{"compound": "orthorhombic Ca4AgAu3", "space_group": "No. 25", "method": "r²SCAN", "perceptual lightness L*": 77, "a* value": 6, "CIE b*": 1, "CIE 1976 a,b chroma": 6}